DFT results

formula & space group & method & formation energy from the elements [eV per atom] \\
\hline
Au$_3$Ho$_2$ & I4/mmm & DFT (r2SCAN) & -0.95 \\